DFT results

[DFT-r2SCAN] tetragonal Mn2NiGa: site-resolved magnetic moment (Ni) = 0.21 μB